DFT-r2SCAN run on triclinic Ba7 Nb3 O15 (space group P1) finished: P_s = 9.8 μC/cm², switching energy barrier ΔE (upper limit) = 10.7 meV atom⁻¹, upper bound to the double-well depth of the polar distortion = 10.7 meV atom⁻¹, upper bound on the ideal switching field = 16.3 MV/cm, energy of the nonpolar reference structure relative to the polar phase = 10.7 meV atom⁻¹
DFT-r2SCAN run on monoclinic Bi6 O16 P2 Ti1 (space group C2) finished: P_s = 35.0 μC/cm², switching energy barrier ΔE (upper limit) = 12.8 meV atom⁻¹, upper bound to the double-well depth of the polar distortion = 12.8 meV atom⁻¹, upper bound on the ideal switching field = 6.7 MV/cm, energy of the nonpolar reference structure relative to the polar phase = 12.8 meV atom⁻¹
DFT-r2SCAN run on brownmillerite dicalcium aluminate finished: P_s = 37.4 μC/cm², switching energy barrier ΔE (upper limit) = 96.5 meV atom⁻¹, upper bound to the double-well depth of the polar distortion = 96.5 meV atom⁻¹, upper bound on the ideal switching field = 58.3 MV/cm, energy of the nonpolar reference structure relative to the polar phase = 96.5 meV atom⁻¹
r²SCAN+rVV10 run on BaO (space group P63/mmc) finished: P_s = 0.0 μC/cm²
r²SCAN+rVV10 run on orthorhombic Cd2 Hg1 S1 Se2 (space group Cmc21) finished: P_s = 50.2 μC/cm², switching energy barrier ΔE (upper limit) = 88.3 meV atom⁻¹, upper bound to the double-well depth of the polar distortion = 88.3 meV atom⁻¹, upper bound on the ideal switching field = 20.1 MV/cm, energy of the nonpolar reference structure relative to the polar phase = 88.3 meV atom⁻¹
DFT-r2SCAN run on CaZrO3 (space group R3c) finished: P_s = 51.5 μC/cm², switching energy barrier ΔE (upper limit) = 23.3 meV atom⁻¹, upper bound to the double-well depth of the polar distortion = 23.3 meV atom⁻¹, upper bound on the ideal switching field = 8.5 MV/cm, energy of the nonpolar reference structure relative to the polar phase = 23.3 meV atom⁻¹
r²SCAN+rVV10 run on CsNiCl3-type cesium cadmium bromide finished: P_s = 0.0 μC/cm²